First-principles data

| Compound | Symmetry | Theory | Result |
|---|---|---|---|
| ferruccite (NaBF4) | Cmcm | hybrid DFT (HSE06) | conventional cell volume 295.3 Å³; number of formula units Z 4 |
| B2 ScAl | - | DFT-PBEsol | conventional cell volume 37.38 Å³; number of formula units Z 1 |
| PbS2 | P-3m1 | r2SCAN+rVV10 | conventional cell volume 72.84 Å³; number of atoms in the cell 3 |
| Mg2AgLa | Fm-3m | DFT-PBE | conventional cell volume 385.9 Å³; number of formula units Z 4 |
| BaInAlGe2 | P3m1 | DFT-PBEsol | conventional cell volume (5 atoms) 130.1 Å³ |
| CuPt-ordered GaAlAs2 | - | DFT-PBEsol | conventional cell volume (hexagonal axes) 273.8 Å³; number of formula units Z 3 |
| RbClO4 | Cmcm | DFT (r2SCAN) | conventional cell volume 408.2 Å³; number of formula units Z 4; volume per atom 17.01 Å³ |
| tetradymite (Te2Bi2S) | - | r2SCAN+D4 | conventional cell volume (hexagonal axes) 481.3 Å³; number of atoms in the cell 15; volume per atom 32.09 Å³ |